[MACE-MPA-0 (machine-learned potential)] AuMgBi [#156]: shear modulus (Hill average) = 8.13 GPa, Young's modulus (Hill average) = 23.04 GPa, elastic constant C11 = 80.94 GPa, elastic constant C12 = 40.81 GPa, elastic constant C13 = 34.26 GPa, elastic constant C33 = 49.36 GPa
[MACE-MPA-0 (machine-learned potential)] MgCdHg4S2Se4 [#1]: shear modulus (Hill average) = 13.85 GPa, Young's modulus (Hill average) = 37.44 GPa, Poisson's ratio (Hill average) = 0.351, longitudinal speed of sound in a polycrystal = 3.093 km/s, transverse speed of sound in a polycrystal = 1.481 km/s, elastic Debye temperature = 161.6 K
[PET-MAD-S 1.6 (machine-learned potential)] Al6P3As2Sb [Pmm2]: shear modulus (Hill average) = 40.00 GPa, Young's modulus (Hill average) = 100.7 GPa, Poisson's ratio (Hill average) = 0.259, Vickers hardness (empirical estimate) = 6.041 GPa, longitudinal speed of sound in a polycrystal = 6.188 km/s, transverse speed of sound in a polycrystal = 3.529 km/s
[MACE-MPA-0 (machine-learned potential)] LaRhBN [#129]: shear modulus (Hill average) = 68.50 GPa, Young's modulus (Hill average) = 177.9 GPa, elastic constant C11 = 230.5 GPa, elastic constant C12 = 121.9 GPa, elastic constant C13 = 93.07 GPa, elastic constant C33 = 250.6 GPa